Calculated properties

L21 TaCo$_{2}$Al by OFR2 → magnetic moment 2.0 μB/formula unit
CuSe2Cl (I212121) by r2SCAN+rVV10 → total magnetic moment per formula unit 0.00 μB
monoclinic Bi$_{2}$OF$_{4}$ (C2/c) by DFT-r2SCAN → net magnetic moment 0.00 μB per formula unit
cubic MnIr$_{2}$Si (Fm-3m) by DFT-r2SCAN → net magnetic moment 5.0 μB per formula unit
Ra2IrH4 (Immm) by DFT-r2SCAN → total magnetic moment per formula unit 0.00 μB
rhombohedral ZnSc$_{8}$Hf$_{6}$N$_{15}$ (R-3m) by DFT-r2SCAN → total magnetic moment per formula unit 0.00 μB
monoclinic LiNi$_{2}$FeO$_{4}$ (P2/m) by r2SCAN+U → net moment 5.00 μB/formula unit
tetragonal copper(II) oxide (P4$_{2}$/mmc) by r2SCAN+rVV10 → total magnetic moment per formula unit 0.00 μB
rhombohedral manganese(II) selenide (R-3m) by sX-LDA → magnetic moment per formula unit 0.00 μB
tetragonal Mn$_{2}$ZnGe (I4/mmm) by DFT-r2SCAN → net magnetic moment 0.00 μB/formula unit
monoclinic CuZr$_{2}$N$_{3}$ (P2/c) by DFT-r2SCAN → magnetic moment 0.00 μB/formula unit
cubic barium indium tantalate (Fm-3m) by DFT-r2SCAN → total magnetic moment 0.00 μB/formula unit